Q: What does r²SCAN with HSE06 band edges give for a substitutional Fe impurity at the Ca site (FeCa) in cotunnite-type calcium hydride (remark: further charges may be stable)?
A: The zero phonon line (electron capture at charge +1) is 2.06 eV, the relaxation energy (electron capture at charge +1) is 0.72 eV, the mean phonon energy (electron capture at charge +1) is 115 meV, the lower bound on the Huang Rhys factor (electron capture at charge +1) is 6.3, the classical barrier to nonradiative capture (electron capture at charge +1) is 0.63 eV and the emission peak if radiative (electron capture at charge +1) is 1.34 eV.

Q: What does r²SCAN with HSE06 band edges give for a vacant Li site (VLi) in rubidium lithium molybdate (space group Cc)?
A: The zero phonon line (electron capture at charge 0) is 4.43 eV, the relaxation energy (electron capture at charge 0) is 1.01 eV, the mean phonon energy (electron capture at charge 0) is 73 meV, the classical barrier to nonradiative capture (electron capture at charge 0) is 2.92 eV, the emission peak if radiative (electron capture at charge 0) is 3.43 eV and the emission width at 300 K (electron capture at charge 0) is 0.68 eV.

Q: What does r²SCAN with HSE06 band edges give for Mg on Pt's site in Sr3MgPtO6 (space group R-3c) (remark: further charges may be stable)?
A: The zero phonon line (electron capture at charge -1) is 3.36 eV, the relaxation energy (electron capture at charge -1) is 1.15 eV, the mean phonon energy (electron capture at charge -1) is 54 meV, the lower bound on the Huang Rhys factor (electron capture at charge -1) is 21.3, the classical barrier to nonradiative capture (electron capture at charge -1) is 1.07 eV and the emission peak if radiative (electron capture at charge -1) is 2.22 eV.

Task: estimate the r²SCAN with HSE06 band edges result for a substitutional Li impurity at the Mg site (LiMg) in ordered Mg0.8Zn0.2O (space group C2/m) (Wyck. 4i, x/a = 0.2, y/b = 0, z/c = 0.8) (remark: further charges may be stable).
Answer: zero phonon line (electron capture at charge 0) 4.30 eV, relaxation energy (electron capture at charge 0) 0.92 eV, mean phonon energy (electron capture at charge 0) 71 meV, lower bound on the Huang Rhys factor (electron capture at charge 0) 13.0, classical barrier to nonradiative capture (electron capture at charge 0) 3.10 eV and emission peak if radiative (electron capture at charge 0) 3.38 eV

Task: estimate the r²SCAN+rVV10 with HSE06 band edges result for Mo vacancy in 3R-MoTe2 (space group R3m) (remark: further charges may be stable).
Answer: zero phonon line (electron capture at charge 0) 0.68 eV

Q: What does r²SCAN with HSE06 band edges give for a vacant P site (VP) in marcasite-type iron diphosphide?
A: The zero phonon line (hole capture at charge 0) is 0.88 eV, the relaxation energy (hole capture at charge 0) is 0.24 eV, the mean phonon energy (hole capture at charge 0) is 25 meV, the lower bound on the Huang Rhys factor (hole capture at charge 0) is 9.5, the classical barrier to nonradiative capture (hole capture at charge 0) is 0.44 eV and the emission peak if radiative (hole capture at charge 0) is 0.64 eV.

Task: estimate the r²SCAN with HSE06 band edges result for Eu on Bi's site in BiBO3 (space group P21/c).
Answer: zero phonon line (hole capture at charge -1) 2.46 eV and emission peak if radiative (hole capture at charge -1) 1.79 eV

Q: What does r²SCAN with HSE06 band edges give for a native O interstitial (O_i) in Lu2WO6 (space group P2_12_12_1)?
A: The zero phonon line (electron capture at charge -1) is 2.51 eV, the relaxation energy (electron capture at charge -1) is 1.68 eV, the mean phonon energy (electron capture at charge -1) is 61 meV, the classical barrier to nonradiative capture (electron capture at charge -1) is 0.10 eV, the emission peak if radiative (electron capture at charge -1) is 0.83 eV and the emission width at 300 K (electron capture at charge -1) is 0.83 eV.